DFT results

| Formula | Symmetry | Case | Functional | Result | experiment |
|---|---|---|---|---|---|
| ZrAl2Si | I4/mmm | - | PET-OMAD-S (machine-learned potential) | lowest zone-center optical phonon frequency (negative if imaginary) 124.7 cm^-1; mean linear expansion coefficient α at room temperature 9.968 ppm/K; basal-plane linear expansion coefficient α⊥ at room temperature 5.288 ppm/K; CTE ∥ c at room temperature 19.33 ppm/K; Grüneisen parameter at room temperature 1.414; heat capacity at room temperature under constant pressure 90.76 J/(mol K) | - |
| tantalum diboride (TaB2) | Pmmn | - | PET-OMAD-S (machine-learned potential) | lowest zone-center optical phonon frequency (negative if imaginary) 156.1 cm^-1; mean linear expansion coefficient α at room temperature 5.114 ppm/K; Grüneisen parameter at room temperature 1.304; heat capacity at room temperature under constant pressure 51.63 J/(mol K); entropy at 298.15 K 47.70 J/(mol K) | TaB2 (P6/mmm): linear thermal expansion coefficient = 8.4 10⁻⁶/K (293 to 1923 K), standard entropy = 44.4 J/(mol K) (298 K); TaB2 (hexagonal, P6/mmm): heat capacity = 48.1 J/(mol K) (298 K) |
| CaSb | P63/mmc | - | DFT-PBEsol | lowest zone-center optical phonon frequency (negative if imaginary) 57.22 cm^-1; mean linear expansion coefficient α at room temperature 16.02 ppm/K; basal-plane linear expansion coefficient α⊥ at room temperature 9.077 ppm/K; CTE ∥ c at room temperature 29.91 ppm/K; Grüneisen parameter at room temperature 1.534; heat capacity at room temperature under constant pressure 49.34 J/(mol K) | - |
| CuSbSn | F-43m | - | DFT-PBEsol | lowest zone-center optical phonon frequency (negative if imaginary) 94.03 cm^-1; heat capacity at room temperature under constant pressure 75.84 J/(mol K); entropy at 298.15 K 139.23 J/(mol K) | - |
| GeTiO4 | P2/c | - | PET-OMAD-S (machine-learned potential) | lowest zone-center optical phonon frequency (negative if imaginary) 159.9 cm^-1; mean linear expansion coefficient α at room temperature 6.186 ppm/K; Grüneisen parameter at room temperature 1.358; heat capacity at room temperature under constant pressure 109.68 J/(mol K); entropy at 298.15 K 89.82 J/(mol K) | - |
| BaPd5 | P6/mmm | - | DFT-PBEsol | lowest zone-center optical phonon frequency (negative if imaginary) 58.92 cm^-1; mean linear expansion coefficient α at room temperature 11.09 ppm/K; Grüneisen parameter at room temperature 1.829; heat capacity at room temperature under constant pressure 150.96 J/(mol K); entropy at 298.15 K 247.44 J/(mol K) | - |
| 4H-silicon carbide (SiC) | P63mc | under 7.5 GPa | DFT-PBEsol | lowest zone-center optical phonon frequency (negative if imaginary) 188.1 cm^-1; mean linear expansion coefficient α at room temperature 1.849 ppm/K; basal-plane linear expansion coefficient α⊥ at room temperature 1.812 ppm/K; CTE ∥ c at room temperature 1.923 ppm/K; Grüneisen parameter at room temperature 0.637; heat capacity at room temperature under constant pressure 26.40 J/(mol K) | SiC (4H, P63mc) at ambient pressure: linear thermal expansion coefficient = 4 10⁻⁶/K, linear thermal expansion coefficient = 4.2 10⁻⁶/K (in the basal plane), linear thermal expansion coefficient = 4.68 10⁻⁶/K (along c), heat capacity = 27.6 J/(mol K) (298 K); SiC (phase not stated) at ambient pressure: Grüneisen parameter = 0.76 (high-temperature value, thermal expansion) |
| Ni2AuPb | Fm-3m | - | PET-OMAD-S (machine-learned potential) | lowest zone-center optical phonon frequency (negative if imaginary) 117.5 cm^-1; mean linear expansion coefficient α at room temperature 17.22 ppm/K; Grüneisen parameter at room temperature 2.837; heat capacity at room temperature under constant pressure 101.00 J/(mol K); entropy at 298.15 K 170.16 J/(mol K) | - |
| aluminum diboride (AlB2) | P6/mmm | - | PET-OMAD-S (machine-learned potential) | lowest zone-center optical phonon frequency (negative if imaginary) 291.2 cm^-1; mean linear expansion coefficient α at room temperature 11.73 ppm/K; basal-plane linear expansion coefficient α⊥ at room temperature 7.984 ppm/K; CTE ∥ c at room temperature 19.21 ppm/K; Grüneisen parameter at room temperature 2.021; heat capacity at room temperature under constant pressure 48.78 J/(mol K) | heat capacity = 43.64 J/(mol K) (298.15 K) |
| CaNbNO2 | P4mm | - | DFT-r2SCAN | lowest zone-center optical phonon frequency (negative if imaginary) 136.6 cm^-1; Grüneisen parameter at room temperature 0.562; heat capacity at room temperature under constant pressure 96.95 J/(mol K); entropy at 298.15 K 103.90 J/(mol K) | - |
| MgSc3C | Pm-3m | - | DFT-r2SCAN | lowest zone-center optical phonon frequency (negative if imaginary) 184.7 cm^-1; mean linear expansion coefficient α at room temperature 7.688 ppm/K; Grüneisen parameter at room temperature 1.071; heat capacity at room temperature under constant pressure 114.00 J/(mol K); entropy at 298.15 K 127.40 J/(mol K) | - |
| Mo6PtCu | Pm-3 | - | DFT-PBEsol | lowest zone-center optical phonon frequency (negative if imaginary) 115.1 cm^-1; mean linear expansion coefficient α at room temperature 6.781 ppm/K; Grüneisen parameter at room temperature 2.073; heat capacity at room temperature under constant pressure 194.96 J/(mol K); entropy at 298.15 K 257.60 J/(mol K) | - |
| B5N4As | I-4 | - | DFT-r2SCAN | lowest zone-center optical phonon frequency (negative if imaginary) 385.9 cm^-1; mean linear expansion coefficient α at room temperature 3.009 ppm/K; basal-plane linear expansion coefficient α⊥ at room temperature 3.097 ppm/K; CTE ∥ c at room temperature 2.834 ppm/K; Grüneisen parameter at room temperature 1.040; heat capacity at room temperature under constant pressure 112.0 J/(mol K) | - |
| PdCu2Al | P4/mmm | - | DFT-PBEsol | lowest zone-center optical phonon frequency (negative if imaginary) 141.4 cm^-1; mean linear expansion coefficient α at room temperature 13.04 ppm/K; Grüneisen parameter at room temperature 2.122; heat capacity at room temperature under constant pressure 96.52 J/(mol K); entropy at 298.15 K 126.68 J/(mol K) | - |
| Ag2AuIn | P4/mmm | - | PET-OMAD-S (machine-learned potential) | lowest zone-center optical phonon frequency (negative if imaginary) 69.50 cm^-1; mean linear expansion coefficient α at room temperature 18.31 ppm/K; Grüneisen parameter at room temperature 2.408; heat capacity at room temperature under constant pressure 101.84 J/(mol K); entropy at 298.15 K 190.88 J/(mol K) | - |
| calcium thioaluminate (CaAl2S4) | I422 | - | DFT-r2SCAN | lowest zone-center optical phonon frequency (negative if imaginary) 74.53 cm^-1; mean linear expansion coefficient α at room temperature 16.27 ppm/K; basal-plane linear expansion coefficient α⊥ at room temperature 20.68 ppm/K; CTE ∥ c at room temperature 7.467 ppm/K; Grüneisen parameter at room temperature 1.255; heat capacity at room temperature under constant pressure 153.09 J/(mol K) | - |
| MgLu3O | Pm-3m | - | DFT-r2SCAN | lowest zone-center optical phonon frequency (negative if imaginary) 109.1 cm^-1; mean linear expansion coefficient α at room temperature 12.60 ppm/K; Grüneisen parameter at room temperature 1.597; heat capacity at room temperature under constant pressure 119.95 J/(mol K); entropy at 298.15 K 178.55 J/(mol K) | - |
| Sc2S2Se | Immm | - | PET-OMAD-S (machine-learned potential) | lowest zone-center optical phonon frequency (negative if imaginary) 67.19 cm^-1; mean linear expansion coefficient α at room temperature 9.594 ppm/K; Grüneisen parameter at room temperature 0.852; heat capacity at room temperature under constant pressure 115.00 J/(mol K); entropy at 298.15 K 149.85 J/(mol K) | - |
| InAl2P2As | Cm | - | PET-OMAD-S (machine-learned potential) | lowest zone-center optical phonon frequency (negative if imaginary) 72.64 cm^-1; mean linear expansion coefficient α at room temperature 3.339 ppm/K; Grüneisen parameter at room temperature 0.450; heat capacity at room temperature under constant pressure 131.22 J/(mol K); entropy at 298.15 K 167.70 J/(mol K) | - |
| LiBaAs | P-6m2 | - | DFT-PBEsol | lowest zone-center optical phonon frequency (negative if imaginary) 78.88 cm^-1; mean linear expansion coefficient α at room temperature 17.34 ppm/K; basal-plane linear expansion coefficient α⊥ at room temperature 16.79 ppm/K; CTE ∥ c at room temperature 18.45 ppm/K; Grüneisen parameter at room temperature 1.338; heat capacity at room temperature under constant pressure 70.35 J/(mol K) | - |
| MgCdSe2 | I-42d | - | PET-OMAD-S (machine-learned potential) | lowest zone-center optical phonon frequency (negative if imaginary) 45.02 cm^-1; mean linear expansion coefficient α at room temperature 3.623 ppm/K; Grüneisen parameter at room temperature 0.371; heat capacity at room temperature under constant pressure 94.44 J/(mol K); entropy at 298.15 K 156.92 J/(mol K) | - |
| Ti4CN3 | Cmmm | - | DFT-PBEsol | lowest zone-center optical phonon frequency (negative if imaginary) 187.6 cm^-1; mean linear expansion coefficient α at room temperature 6.293 ppm/K; Grüneisen parameter at room temperature 1.752; heat capacity at room temperature under constant pressure 144.96 J/(mol K); entropy at 298.15 K 109.04 J/(mol K) | - |
| BaCuAs | P63/mmc | - | PET-OMAD-S (machine-learned potential) | lowest zone-center optical phonon frequency (negative if imaginary) 67.32 cm^-1; mean linear expansion coefficient α at room temperature 14.29 ppm/K; Grüneisen parameter at room temperature 1.384; heat capacity at room temperature under constant pressure 74.01 J/(mol K); entropy at 298.15 K 125.40 J/(mol K) | - |
| Mg3HgSe4 | P-43m | - | DFT-r2SCAN | lowest zone-center optical phonon frequency (negative if imaginary) 40.86 cm^-1; mean linear expansion coefficient α at room temperature 5.238 ppm/K; Grüneisen parameter at room temperature 0.551; heat capacity at room temperature under constant pressure 186.64 J/(mol K); entropy at 298.15 K 292.00 J/(mol K) | - |
| SrCaMgAsP | Cmc21 | - | DFT-PBEsol | lowest zone-center optical phonon frequency (negative if imaginary) 78.81 cm^-1; mean linear expansion coefficient α at room temperature 14.20 ppm/K; Grüneisen parameter at room temperature 1.236; heat capacity at room temperature under constant pressure 118.20 J/(mol K); entropy at 298.15 K 162.90 J/(mol K) | - |
| Pt2CuAl | I4/mmm | - | DFT-r2SCAN | lowest zone-center optical phonon frequency (negative if imaginary) 96.69 cm^-1; mean linear expansion coefficient α at room temperature 9.762 ppm/K; Grüneisen parameter at room temperature 2.259; heat capacity at room temperature under constant pressure 96.08 J/(mol K); entropy at 298.15 K 136.32 J/(mol K) | - |
| magnesium boron nitride (Mg3BN3) | P4/mmm | - | DFT-PBEsol | lowest zone-center optical phonon frequency (negative if imaginary) 144.8 cm^-1; mean linear expansion coefficient α at room temperature 11.88 ppm/K; basal-plane linear expansion coefficient α⊥ at room temperature 14.27 ppm/K; CTE ∥ c at room temperature 7.083 ppm/K; Grüneisen parameter at room temperature 1.534; heat capacity at room temperature under constant pressure 126.35 J/(mol K) | - |
| silicon ditelluride (SiTe2) | I-42d | - | DFT-r2SCAN | lowest zone-center optical phonon frequency (negative if imaginary) 46.82 cm^-1; heat capacity at room temperature under constant pressure 69.24 J/(mol K); entropy at 298.15 K 119.19 J/(mol K) | - |
| Ca4P2O | I4/mmm | - | DFT-PBEsol | lowest zone-center optical phonon frequency (negative if imaginary) 102.5 cm^-1; mean linear expansion coefficient α at room temperature 15.55 ppm/K; basal-plane linear expansion coefficient α⊥ at room temperature 10.93 ppm/K; CTE ∥ c at room temperature 24.78 ppm/K; Grüneisen parameter at room temperature 1.749; heat capacity at room temperature under constant pressure 161.77 J/(mol K) | - |
| Mo3In | Pm-3n | - | DFT-PBEsol | lowest zone-center optical phonon frequency (negative if imaginary) 96.97 cm^-1; mean linear expansion coefficient α at room temperature 6.705 ppm/K; Grüneisen parameter at room temperature 1.893; heat capacity at room temperature under constant pressure 95.72 J/(mol K); entropy at 298.15 K 121.92 J/(mol K) | - |
| Nb3Pd | Pm-3n | - | PET-OMAD-S (machine-learned potential) | lowest zone-center optical phonon frequency (negative if imaginary) 106.8 cm^-1; mean linear expansion coefficient α at room temperature 7.843 ppm/K; Grüneisen parameter at room temperature 1.764; heat capacity at room temperature under constant pressure 97.32 J/(mol K); entropy at 298.15 K 147.68 J/(mol K) | - |
| Mg3NF3 | Pm-3m | - | PET-OMAD-S (machine-learned potential) | lowest zone-center optical phonon frequency (negative if imaginary) 188.9 cm^-1; mean linear expansion coefficient α at room temperature 13.11 ppm/K; Grüneisen parameter at room temperature 1.433; heat capacity at room temperature under constant pressure 142.66 J/(mol K); entropy at 298.15 K 129.99 J/(mol K) | - |